First-principles data

When β-tin Ge (space group I41/amd) is calculated with PBEsol, the D_calc is 6.555 g/cm³, the ⟨dNN⟩ is 2.640 angstrom and the average distance between Ge and its 6 nearest neighbours is 2.709 angstrom. Experiment gives Ge (diamond cubic, Fd-3m) a density of 5.323 g/cm³ (293 K).
We ran r²SCAN on LuNbO4 (space group I4_1/amd, no. 141) (at 6 GPa) and found that its lowest optical phonon frequency at Γ (imaginary shown as negative) is 30.95 cm⁻¹, its relative permittivity εr (electronic contribution, averaged over directions) is 3.954, its mean long-wavelength refractive index is 1.988 and its double refraction (ne − no) is 0.143.
We ran r2SCAN+rVV10 on C4H4CuN4O6 (space group Pmna, no. 53) and found that its single-crystal elastic constant C11 is 135 GPa, its single-crystal elastic constant C12 is 7.3 GPa, its single-crystal elastic constant C13 is 4.6 GPa, its single-crystal elastic constant C22 is 34.5 GPa, its single-crystal elastic constant C23 is 22.9 GPa and its single-crystal elastic constant C33 is 44.9 GPa.
When Na2ZrBr6 (space group R-3) is calculated with HSE06, the calculated bandgap energy is 3.85 eV.
When a graphite contact to monolayer MoSSe (S side down) is calculated with r2SCAN+rVV10 with HSE06 band edges (remark: this method failed a lab check: a barrier's change between two contacts, against spectra), the n-type Schottky barrier is 0.198 eV and the p-type Schottky barrier is 1.749 eV.
When TlAuSe (space group Imma) is calculated with r2SCAN+rVV10, the optical absorption per unit volume of a small spherical particle in water between 400 and 700 nm is 7.9 μm²/μm³ and the optical absorption per unit volume of a small spherical particle in water between 700 and 1350 nm is 1.9 μm²/μm³.
When Au (space group R-3m, no. 166) is calculated with LDA, the density of electronic states g(E) within roughly 0.2 eV on either side of the Fermi level is 0.301 states/eV per atom and the mean Fermi velocity ⟨vF⟩ is 12.55 10⁵ m/s.
We ran r²SCAN on MnS2Se2V2 (space group C2/m, no. 12) (at 300 K) and found that its median group speed of heat-carrying modes in the direction of poorest heat conduction is 1.9 km/s and its τ_median of heat carriers along the axis of smallest κ is 9.7 ps.